Task: estimate the r2SCAN meta-GGA result for rhombohedral LiTaS3 (space group #161).
Answer: maximum eigenvalue of the hole effective-mass tensor 2.43 m_e, energy separation between the highest and second-highest valence bands at the VBM k-point 0.00 eV, smallest splitting between the lowest and next conduction bands near the conduction band minimum 0.00 eV, smallest energy separation to the next band among states near the valence band maximum 0.00 eV, absolute CBM offset between spin channels 0.00 eV and energy separation between the VBM and the opposite-spin valence band edge 0.00 eV

Task: estimate the r2SCAN meta-GGA result for rutile SnO2 (space group #136).
Answer: maximum eigenvalue of the hole effective-mass tensor 1.95 m_e, energy separation between the highest and second-highest valence bands at the VBM k-point 0.77 eV, smallest splitting between the lowest and next conduction bands near the conduction band minimum 4.90 eV and smallest energy separation to the next band among states near the valence band maximum 0.63 eV

Task: estimate the r2SCAN+rVV10 result for Ga2Al2SbAs3 (space group Fmm2).
Answer: maximum eigenvalue of the hole effective-mass tensor 0.57 m_e, energy separation between the highest and second-highest valence bands at the VBM k-point 0.02 eV, smallest splitting between the lowest and next conduction bands near the conduction band minimum 1.37 eV, smallest energy separation to the next band among states near the valence band maximum 0.00 eV, absolute CBM offset between spin channels 0.00 eV and energy separation between the VBM and the opposite-spin valence band edge 0.00 eV

Task: estimate the r2SCAN meta-GGA result for Sr2BiSbO6 (space group P21/c).
Answer: maximum eigenvalue of the hole effective-mass tensor 3.48 m_e, energy separation between the highest and second-highest valence bands at the VBM k-point 0.00 eV, smallest splitting between the lowest and next conduction bands near the conduction band minimum 0.09 eV, smallest energy separation to the next band among states near the valence band maximum 0.00 eV, absolute CBM offset between spin channels 0.00 eV and energy separation between the VBM and the opposite-spin valence band edge 0.00 eV

Q: What does r2SCAN+rVV10 give for monoclinic Bi2InS4Cl (space group #12)?
A: The maximum eigenvalue of the hole effective-mass tensor is 6.06 m_e, the energy separation between the highest and second-highest valence bands at the VBM k-point is 0.27 eV, the smallest splitting between the lowest and next conduction bands near the conduction band minimum is 0.23 eV, the smallest energy separation to the next band among states near the valence band maximum is 0.06 eV and the hole effective mass averaged in the layer plane is 1.50 m_e.

Q: What does r2SCAN meta-GGA give for monoclinic BeGa2O4 (space group #11)?
A: The maximum eigenvalue of the hole effective-mass tensor is 14.47 m_e, the energy separation between the highest and second-highest valence bands at the VBM k-point is 0.35 eV, the smallest splitting between the lowest and next conduction bands near the conduction band minimum is 2.04 eV and the smallest energy separation to the next band among states near the valence band maximum is 0.15 eV.

Task: estimate the r2SCAN+rVV10 result for 2H-WTe2 (space group P63/mmc).
Answer: maximum eigenvalue of the hole effective-mass tensor 1.18 m_e, energy separation between the highest and second-highest valence bands at the VBM k-point 0.25 eV, smallest splitting between the lowest and next conduction bands near the conduction band minimum 0.53 eV, smallest energy separation to the next band among states near the valence band maximum 0.11 eV and conduction-band complexity factor 6.1

Q: What does r2SCAN meta-GGA give for trigonal NaCrTe2 (space group #164) (remark: or more)?
A: The maximum eigenvalue of the hole effective-mass tensor is 50 m_e.

Task: estimate the r2SCAN meta-GGA result for rhombohedral Li6CaCd2O6 (space group #148).
Answer: maximum eigenvalue of the hole effective-mass tensor 6.34 m_e, energy separation between the highest and second-highest valence bands at the VBM k-point 0.00 eV, smallest splitting between the lowest and next conduction bands near the conduction band minimum 3.27 eV and smallest energy separation to the next band among states near the valence band maximum 0.00 eV

Task: estimate the r2SCAN+rVV10 result for tetragonal CsSnICl2 (space group #127).
Answer: maximum eigenvalue of the hole effective-mass tensor 0.22 m_e, energy separation between the highest and second-highest valence bands at the VBM k-point 1.54 eV, smallest splitting between the lowest and next conduction bands near the conduction band minimum 0.55 eV, smallest energy separation to the next band among states near the valence band maximum 1.42 eV, absolute CBM offset between spin channels 0.00 eV and energy separation between the VBM and the opposite-spin valence band edge 0.00 eV

Task: estimate the r2SCAN+rVV10 result for K3Sn2GeSb3 (space group P3m1).
Answer: maximum eigenvalue of the hole effective-mass tensor 1.08 m_e, energy separation between the highest and second-highest valence bands at the VBM k-point 0.41 eV, smallest splitting between the lowest and next conduction bands near the conduction band minimum 0.92 eV, smallest energy separation to the next band among states near the valence band maximum 0.24 eV, averaged effective mass of the heavier carrier type (electron or hole) 0.36 m_e and e–h directional contrast 68.9

Q: What does r2SCAN+rVV10 give for anti-Ruddlesden-Popper Ca4Sb2O?
A: The maximum eigenvalue of the hole effective-mass tensor is 0.65 m_e, the energy separation between the highest and second-highest valence bands at the VBM k-point is 0.00 eV, the smallest splitting between the lowest and next conduction bands near the conduction band minimum is 0.52 eV, the smallest energy separation to the next band among states near the valence band maximum is 0.00 eV, the absolute CBM offset between spin channels is 0.00 eV and the energy separation between the VBM and the opposite-spin valence band edge is 0.00 eV.